According to r²SCAN, KCO₃ in P2₁2₁2 has a heat of formation of -1.5 eV/atom.
According to r²SCAN, Sr₃Rh₄Zn₄ in I4̄3m (remark: metallic, and in good metals electrons carry most of the heat) has a B/G of 2.21, a speed of sound (longitudinal) of 4.41 km s⁻¹, a transverse sound velocity of 2.35 km s⁻¹, a Debye sound velocity vD of 2.62 km s⁻¹, a Debye temperature of 283 K and a minimal lattice thermal conductivity (k_min) of 0.66 W/(m K).
At the r2SCAN+rVV10 level, Nb3WSe8 in Cm shows an elastic stiffness C11 of 45.7 GPa, an elastic stiffness C12 of 12.0 GPa, an elastic stiffness C13 of 14.2 GPa, an elastic stiffness C22 of 168 GPa, an elastic stiffness C23 of 45.1 GPa and an elastic stiffness C33 of 157 GPa.
At the r2SCAN with HSE06 band edges level, antisite Ta on the Nb sublattice (Ta_Nb) in Li₈TaNb₇O₂₄ in R3 (at (0.0, 0.5, 0.28) on the 9b Wyckoff position) (remark: further charges may be stable; Its formation energy is below zero at every Fermi level, so either the crystal takes up this defect in bulk, or a competing phase that would limit it isn't listed) shows a zero-phonon transition energy for electron capture by the q = +4 defect of 4.00 eV, a Franck-Condon shift dFC for capture of an electron by a center of charge +4 of 3.02 eV, a ⟨ħω⟩ (e⁻ capture, initial q = +4) of 26 meV, a lower bound on the electron–phonon coupling strength (Huang–Rhys S) for electron capture at defect charge +4 of 114.4, a classical barrier height Eb for radiationless electron capture at defect charge +4 of 0.08 eV and an Eem (radiative e⁻ capture, initial charge +4) of 0.98 eV.
According to r2SCAN+rVV10, Mg₂Zn₄Se₃Te₃ in P3m1 has a directional harmonic mean hole mass ⟨1/mh*⟩⁻¹ of 0.383 m_0.
According to r²SCAN, Ga substituting for Mn (site 4 of 4) in Mn in I-43m (1 in 29) (remark: doubtful: the cells may be in different spin or electronic states, so their differences needn't come from the stated change) has a DOS within ~0.4 eV of EF of 0.738 states/eV per atom and a total spin magnetic moment of the cell of 29.49 Bohr magnetons.
At the r2SCAN+rVV10 level, Co₃AuAl₄ in P3m1 shows a crystallographic density Dx of 7.262 g/cc, a ⟨dNN⟩ of 2.530 Å, a unit cell dimension a of 2.764 Å, a lattice constant c of 16.65 Å and an Au-site bond length averaged over the 12 nearest neighbours of 2.749 Å.
According to r2SCAN with HSE06 band edges, a missing Si atom (V_Si) in Cd₃SiO₅ in P4/nmm (remark: further charges may be stable) has a (+3/+4) charge transition level above the VBM of 0.15 eV, a (+3/+4) charge transition level below the CBM of 2.36 eV, a (+2/+3) charge transition level above the VBM of 0.60 eV, a (+2/+3) charge transition level below the CBM of 1.91 eV, a (+1/+2) charge transition level above the VBM of 1.51 eV and a (+1/+2) charge transition level below the CBM of 1.00 eV.
At the r²SCAN level, Sc₂Mo in C2/m shows an elastic stiffness C11 of 143 GPa, an elastic stiffness C12 of 48.0 GPa, an elastic stiffness C13 of 50.1 GPa, an elastic stiffness C22 of 168 GPa, an elastic stiffness C23 of 49.8 GPa and an elastic stiffness C33 of 128 GPa.
At the PET-OMat-S (machine-learned potential) level, La2CoAg in P21/m (remark: doubtful: it relaxed to a cell whose proportions differ from the given one's by over 8%; without LO-TO splitting) shows a highest Γ-point phonon frequency of 139 1/cm.
At the r2SCAN+rVV10 level, Cd₄MnTe₄Se in I4̄ shows a heat of formation of -0.6 eV/atom.
According to r2SCAN+U, Na₂CaCoF₆ in P2₁/c has a zz component of the Na electric-field-gradient tensor in its principal axis system of -0.90 ×10²¹ V/m², a quadrupole asymmetry parameter for sodium of 0.65, an abs(CQ) for Na of 2.26 MHz, a highest NQR transition frequency for Na of 1.21 MHz, a zz component of the Ca electric-field-gradient tensor in its principal axis system of 1.25 ×10²¹ V/m² and a quadrupole asymmetry parameter for calcium of 0.21.